Computed values

PET-MAD-S 1.6 (machine-learned potential) gives C14H18Br2At2N2 [P-1] (remark: without LO-TO splitting) an ω_max(Γ) of 3179 1/cm.

PBEsol predicts that rhombohedral Ga4AlBN6 [R3, rhombohedral] (at 2 GPa) (remark: without LO-TO splitting) has an ω_max(Γ) of 791 1/cm.

r2SCAN gives rhombohedral InGa2B2As5 [R3m, rhombohedral] (at 3 GPa) (remark: without LO-TO splitting) an ω_max(Γ) of 640 1/cm.

r2SCAN predicts that trigonal KMgPCl6 [P312, trigonal] (biaxially strained by +3.6% in the (10-10) plane, cell otherwise fixed) (remark: without LO-TO splitting) has an ω_max(Γ) of 367 1/cm.